PBE predicts that rhombohedral lithium metaaluminate [R-3m] has a cell volume (hexagonal axes, Z = 3) of 119.9 Å³.
r²SCAN gives Ni3Pt2B2 [C2/c] a unit cell volume (28 atoms) of 298.8 Å³ and a volume per atom of 10.67 Å³.